{"formula": "B2 iron rhodium", "case": "dilute As impurity", "xc": "r²SCAN", "remark": "it replaces Fe; with a chemical potential of -0.46 eV for the replaced atom", "heat of solution from its element [eV]": -0.42}